DFT results

r²SCAN run on sorensenite (Na₄Be₂SnSi₆O₁₈·2H₂O) finished: electron mass in a direction 16° away from the perpendicular to the b–c plane = 0.67 m_0, conduction-band effective mass normal to that direction = 0.58 m_0
r2SCAN+rVV10 run on C₁₂H₁₅ClN₄O₃ (space group No. 2) finished: electron mass in a direction 19° away from the perpendicular to the b–c plane = 6.6 m_0, effective mass mn* for electrons 8° away from [1−11] = 10 m_0
r2SCAN+rVV10 run on KLuGeS₃ (space group No. 11) finished: electron mass parallel to the b-axis = 0.18 m_0, electron effective mass along a direction 13° from [100] = 4.5 m_0, me* at 13° from the ab-plane normal = 14 m_0
r2SCAN+rVV10 run on InSn₂SbSe₅ (space group No. 36) finished: electron effective mass along [100] = 0.14 m_0, electron mass parallel to the b-axis = 0.50 m_0, effective mass of electrons along the crystallographic c axis = 0.83 m_0
r2SCAN+rVV10 run on NaErCl4 (space group P2/c) finished: electron effective mass me* at 4° from c = 1.1 m_0, electron mass parallel to the b-axis = 2.2 m_0, electron mass in a direction 4° away from the perpendicular to the b–c plane = 3.2 m_0
r2SCAN+rVV10 run on K₂Y₂TeS₆ (space group No. 12) finished: electron mass parallel to the b-axis = 0.98 m_0, me* (⊥ bc) = 2.7 m_0, effective mass of electrons along the crystallographic c axis = 6.3 m_0
r²SCAN run on perovskite EuScO₃ finished: electron mass parallel to the b-axis = 8.2 m_0, effective mass of electrons along the crystallographic c axis = 11 m_0, electron effective mass along [100] = 31 m_0
r²SCAN run on Gd₆OsO₁₂ (space group No. 148) finished: electron effective mass in the ab plane = 9.8 m_0, effective mass of electrons along the crystallographic c axis = 5.7 m_0
r²SCAN run on AgSb(PO₄)₂ (space group No. 147) finished: electron effective mass in the ab plane = 0.57 m_0, effective mass of electrons along the crystallographic c axis = 0.54 m_0
r2SCAN+rVV10 run on CuScTe₂ (space group No. 113) finished: electron effective mass in the ab plane = 1.1 m_0, effective mass of electrons along the crystallographic c axis = 0.45 m_0
r2SCAN+rVV10 run on CdZnSe₂ (space group No. 8) finished: electron effective mass me* at 36° from c = 0.12 m_0, electron mass parallel to the b-axis = 0.12 m_0, electron mass in a direction 36° away from the perpendicular to the b–c plane = 0.12 m_0
r²SCAN run on Li₂Tl₂MgF₆ (space group No. 166) finished: electron effective mass in the ab plane = 0.74 m_0, effective mass of electrons along the crystallographic c axis = 0.55 m_0
r2SCAN+rVV10 run on Tl₂RaS₂ (space group No. 166) finished: electron effective mass in the ab plane = 0.43 m_0, effective mass of electrons along the crystallographic c axis = 0.62 m_0
r²SCAN run on KBe₂F₅ (space group No. 5) finished: electron effective mass me* at 4° from c = 0.61 m_0, conduction-band effective mass normal to that direction = 0.63 m_0
r²SCAN run on hanawaltite (Hg₇O₃Cl₂) finished: electron mass parallel to the b-axis = 0.29 m_0, electron effective mass along [100] = 0.53 m_0, effective mass of electrons along the crystallographic c axis = 0.89 m_0
r2SCAN+rVV10 run on PbBi2Po2S2 (space group R-3m) finished: electron effective mass in the ab plane = 0.082 m_0, effective mass of electrons along the crystallographic c axis = 0.11 m_0
r²SCAN run on Cm₂O₂(SO₄) (space group No. 15) finished: electron mass in a direction 19° away from the perpendicular to the b–c plane = 5.9 m_0, electron mass parallel to the b-axis = 9.7 m_0, electron effective mass me* at 19° from c = 10 m_0
r²SCAN run on CdGa4As4S (space group R3m) finished: electron effective mass in the ab plane = 0.062 m_0, effective mass of electrons along the crystallographic c axis = 0.078 m_0
r²SCAN run on AgScS2 (space group P3m1) finished: electron effective mass in the ab plane = 0.94 m_0, effective mass of electrons along the crystallographic c axis = 1.2 m_0
r2SCAN+U run on Mg₃FeO₄ (space group No. 2) finished: electron effective mass along [100] = 2.9 m_0, effective mass mn* for electrons 12° away from [01−1] = 15 m_0, conduction-band effective mass 23° off the ac-plane normal = 23 m_0
r²SCAN run on Na₇BiO₆ (space group No. 12) finished: electron mass parallel to the b-axis = 0.39 m_0, electron mass in a direction 15° away from the perpendicular to the b–c plane = 0.43 m_0, electron effective mass me* at 15° from c = 0.46 m_0
r2SCAN+U run on Ac₂MgFeO₆ (space group No. 12) finished: electron mass in a direction 13° away from the perpendicular to the b–c plane = 0.92 m_0, electron mass parallel to the b-axis = 1.1 m_0, electron effective mass me* at 13° from c = 1.4 m_0
r2SCAN+rVV10 run on BaYCuSe3 (space group Cmcm) finished: electron effective mass along [100] = 0.34 m_0, electron mass parallel to the b-axis = 0.83 m_0, effective mass of electrons along the crystallographic c axis = 0.91 m_0
r2SCAN+U run on NaNi₂AtO₆ (space group No. 146) finished: electron effective mass in the ab plane = 0.57 m_0, effective mass of electrons along the crystallographic c axis = 0.66 m_0